Computed values

PBEsol, with the gap widened to HSE06's run on Rb3Ag3P2 (R-3m) finished: electronic dielectric constant with a scissor shift to the HSE06 band gap = 6.4, static dielectric constant ε0 with a scissor correction to the HSE06 gap = 11.8